Calculated properties

When KSrB5O9 in P2_1/c is calculated with r2SCAN, the quadrupole coupling size (Sr) is 44.7 MHz and the highest NQR line (Sr) is 7.14 MHz.
When Mn4CuAl5 in P4/mmm is calculated with r2SCAN, the elastic constant (C11) is 217 GPa, the elastic constant (C12) is 33.8 GPa, the elastic constant (C13) is 79.2 GPa, the elastic constant (C33) is 126 GPa, the elastic constant (C44) is 119 GPa and the elastic constant (C66) is 90.6 GPa.
We ran r2SCAN on LaMg2Pd4Al in R-3m (remark: metallic, and in good metals electrons carry most of the heat) and found that its bulk over shear modulus is 3.66, its longitudinal sound speed is 4.11 km/s, its transverse sound speed is 1.84 km/s, its mean sound speed is 2.08 km/s, its Debye temperature is 234 K and its minimum lattice thermal conductivity is 0.62 W/(m K).
When Y3Fe2Sn4 in P-1 is calculated with r2SCAN, the states at Fermi level with spin-orbit coupling is 0.38 per eV per atom.
When RbAg2NbBr8 in P-1 is calculated with r²SCAN+rVV10, the energy above hull is 75 meV/atom, the cohesive energy is 3.08 eV/atom and the density is 4.53 g/cm³.
When PdPtNiGa in P4/nmm is calculated with MACE-MPA-0 (machine-learned potential), the elastic constant C44 is 84.99 GPa, the Poisson's ratio (Hill average) is 0.353, the longitudinal speed of sound in a polycrystal is 4.509 km/s, the transverse speed of sound in a polycrystal is 2.146 km/s and the elastic Debye temperature is 298.9 K.
When Sn2SbSe in P4/mmm is calculated with r²SCAN+rVV10, the colour CIELAB (L*) is 87, the colour CIELAB (a*) is 2, the colour CIELAB (b*) is -2 and the colour CIELAB (C*) is 3.
We ran HSE06 on ZnNi2TeO6 in Pnnm and found that its theoretical least direct gap is 3.16 eV and its theoretical band gap with spin-orbit coupling is 3.12 eV.
When Pd3CuGa in Cmcm is calculated with r2SCAN, the shear modulus is 52.0 GPa, the Young's modulus is 142 GPa, the Poisson ratio is 0.36, the density is 10.8 g/cm³, the hydrostatic bulk modulus is 174 GPa and the universal anisotropy index is 2.5.
We ran r²SCAN+U on CaYNiO4 in I4mm and found that its interband ε2 (0.5 eV) is 3.7, its interband ε2 (0.75 eV) is 3.9, its interband ε2 (1 eV) is 3.7, its interband ε2 (1.25 eV) is 4.0, its interband ε2 (1.5 eV) is 5.4 and its interband ε2 (2 eV) is 1.6.
When Mg4Ag3Ga5 in P-1 is calculated with r2SCAN, the states at the Fermi level per eV per atom of its element (Ag 4d) is 0.047, the states at the Fermi level per eV per atom of its element (Ga 4s) is 0.082 and the states at the Fermi level per eV per atom of its element (Ga 4p) is 0.35.
We ran rVV10 on TlBiCl6 in P312 (on the lattice of InBiCl6) and found that its lowest optical phonon at the zone centre (negative if imaginary) is 29.16 cm⁻¹.